Computed values

With DFT (r2SCAN), we obtain for trigonal Mg$_{2}$ZrRh$_{3}$ intermetallic in P$\bar{3}$m1, no. 164 a formation energy per atom of -0.76 eV/atom.
With r²SCAN with spin–orbit coupling, we obtain for conduction electrons in monoclinic indium fluoride In$_{2}$F$_{3}$ in C2/m, no. 12 a S (300 K, doping 1e+18 cm⁻³) of -442 μV/K, a S (300 K, doping 1e+19 cm⁻³) of -249 μV/K, a S (300 K, doping 1e+20 cm⁻³) of -90 μV/K and a S (300 K, doping 1e+21 cm⁻³) of -24 μV/K.
With r²SCAN+rVV10, we obtain for hexagonal calcium silver antimonide CaAgSb in P6$_{3}$mc, no. 186 an Ag 4d orbital occupancy per atom of 9.9, a centre of gravity of the occupied Ag 4d states with respect to the top of the valence band of -5.55 eV, a Sb 5s orbital occupancy per atom of 1.7, a centre of gravity of the occupied Sb 5s states with respect to the top of the valence band of -10.00 eV, a Sb 5p orbital occupancy per atom of 4.6 and a centre of gravity of the occupied Sb 5p states with respect to the top of the valence band of -2.96 eV.
Calculations on B20 PtAl in P213 (-1.6% uniaxial strain along [001]) with DFT (r2SCAN) yield a density of states N(E) averaged over approximately E$_{F}$ ± 0.2 eV of 0.186 states/eV per atom, a strain-induced change in total energy of 2.827 meV atom⁻¹ and a uniaxial stress (+ tensile, − compressive) of -3.913 GPa.
Calculations on monoclinic lithium manganese iridium oxide Li$_{2}$MnIrO$_{6}$ in C2, no. 5 with r²SCAN+U shifted to the HSE06 gap yield a computed absorption onset energy minus bandgap of 0.14 eV, a threshold energy for direct absorption of 10 per micrometer of 2.58 eV, a direct optical absorption coefficient α at λ = 589 nm of 7.3 per μm and an ideal solar conversion efficiency of a 0.5 micron thick PV cell without phonon-assisted absorption of 20.9 %.
Calculations on interstitial B in amorphous Hf2Si2O5N2 (mean over sites) with hybrid DFT (HSE06) (remark: this method failed its lab check in oxides; a learned potential made the glass) yield a (2+/3+) charge transition level above the VBM of 2.92 eV, a (2+/3+) charge transition level below the CBM of 1.46 eV, a (+/2+) charge transition level above the VBM of 1.86 eV, a (+/2+) charge transition level below the CBM of 2.52 eV, a (+/3+) charge transition level above the VBM of 2.39 eV and a (+/3+) charge transition level below the CBM of 1.99 eV.
With r²SCAN with HSE06 band edges, we obtain for a Ta vacancy in tetragonal zinc tantalate in P4$_{2}$/mnm, no. 136 a number of unpaired electrons per defect of charge +3 of 0.00, a number of unpaired electrons per defect of charge 0 of 1 and a number of unpaired electrons per defect of charge -5 of 0.00.
Calculations on amorphous 50.4Al$_{2}$O$_{3}$-49.6GeO$_{2}$ (mol%) with DFT (r2SCAN) (remark: a learned potential made the glass) yield a static dielectric constant ε$_{0}$ of 9.135.
Calculations on triclinic C$_{18}$H$_{12}$AuS$_{12}$ in P$\bar{1}$, no. 2 with r²SCAN+rVV10 yield an average volume of gold atoms by Bader partitioning of 21.7 Å^3, an average volume of carbon atoms by Bader partitioning of 9.4 Å^3, an average volume of hydrogen atoms by Bader partitioning of 6.1 Å^3 and an average volume of sulfur atoms by Bader partitioning of 23.3 Å^3.
Calculations on hexagonal LaRhSn intermetallic in P$\bar{6}$2m, no. 189 with PBEsol with spin–orbit coupling yield a temperature coefficient of resistivity at 300 K of 0.35 % per K, a ρ(77 K) of 21 μΩ cm, a ρ$_{wire}$ (8 nm, 300 K, best of three axes) of 100 μΩ cm, a current-weighted electron mean free path at 300 K of 2.6 nm, a Drude relaxation time at 300 K of 6.9 fs and an electronic thermal conductivity LσT at 300 K (Wiedemann–Franz) of 7.0 W/(m·K).
With DFT (r2SCAN), we obtain for tetragonal titanium tantalum carbide TiTaC$_{2}$ in P4/mmm, no. 123 an Im ε$_{inter}$ at ħω = 3 eV of 12 and an Im ε$_{inter}$ at ħω = 5 eV of 11.
With DFT (r2SCAN), we obtain for tetragonal Pt$_{6}$ZnIn intermetallic in P4/mmm, no. 123 a B$_{0}$ of 227 GPa.
With DFT (r2SCAN), we obtain for Ba2Ga3Al in Fmmm an electric field gradient V$_{zz}$ at Al of 1.17 ×10²¹ V/m², an asymmetry parameter of the electric field gradient at Al of 0.06, an abs(C$_{Q}$) for Al of 4.13 MHz and a highest-frequency Al NQR line of 1.24 MHz.
With DFT (r2SCAN), we obtain for Y2RhGa3 in Cm a shear modulus of 43.2 GPa, a Young modulus of 112 GPa, a Poisson's ratio of 0.30, a ρ of 6.89 g/cm3, a bulk modulus (K) of 91.8 GPa and a universal elastic anisotropy (A$_{U}$) of 0.47.
With DFT (r2SCAN), we obtain for tetragonal indium gallium phosphide InGa$_{2}$P$_{3}$ in I$\bar{4}$m2, no. 119 (+1.5% biaxial strain in the (001) plane) a computed minimum vertical band gap of 1.520 eV.
With PET-MAD-S 1.6 (machine-learned potential), we obtain for orthorhombic ordered InTe$_{0.75}$S$_{0.25}$ in Fmm2, no. 42 a max. Γ phonon freq. (computed cell) of 287.9 1/cm.